Formula; Space group; Theory; Result
ordered Hf₀.₅Zr₀.₅P; P3̄m1, trigonal; DFT-r2SCAN; "Hf-5d N(E_F) per eV per Hf atom 0.47; Zr-4d N(E_F) per eV per Zr atom 0.52; P-3p N(E_F) per eV per P atom 0.049"
Ba₂Pd₆CuP; R3̄m, rhombohedral; DFT-r2SCAN; "Ba-5d N(E_F) per eV per Ba atom 0.13; Pd-4d N(E_F) per eV per Pd atom 0.11; Cu-3d N(E_F) per eV per Cu atom 0.055; P-3p N(E_F) per eV per P atom 0.20"
CrNpOSe₂; C2/m, monoclinic; DFT-r2SCAN; "Cr-3d N(E_F) per eV per Cr atom 0.13; Np-6d N(E_F) per eV per Np atom 0.030; Np-5f N(E_F) per eV per Np atom 0.86; O-2p N(E_F) per eV per O atom 0.059; Se-4p N(E_F) per eV per Se atom 0.046"
Ta₃V₂Mo; Cmmm, orthorhombic; DFT-r2SCAN; "Ta-5d N(E_F) per eV per Ta atom 0.61; V-3d N(E_F) per eV per V atom 0.95; Mo-4d N(E_F) per eV per Mo atom 0.51"
CaRh2Cu4; I4/mmm; DFT-r2SCAN; "Ca-3d N(E_F) per eV per Ca atom 0.30; Rh-4d N(E_F) per eV per Rh atom 0.91; Cu-3d N(E_F) per eV per Cu atom 0.15"
Ni₂₁In₂P₆; Fm3̄m, cubic; DFT-r2SCAN; "Ni-3d N(E_F) per eV per Ni atom 0.41; In-5s N(E_F) per eV per In atom 0.26; In-5p N(E_F) per eV per In atom 0.11; P-3p N(E_F) per eV per P atom 0.14"
YRhSb; P6̄2m, hexagonal; DFT-r2SCAN; "Y-4d N(E_F) per eV per Y atom 0.40; Rh-4d N(E_F) per eV per Rh atom 0.59; Sb-5s N(E_F) per eV per Sb atom 0.080; Sb-5p N(E_F) per eV per Sb atom 0.31"
GdAu₂; I4/mmm, tetragonal; DFT-r2SCAN; "Gd-5d N(E_F) per eV per Gd atom 0.61; Gd-4f N(E_F) per eV per Gd atom 0.041; Au-5d N(E_F) per eV per Au atom 0.037"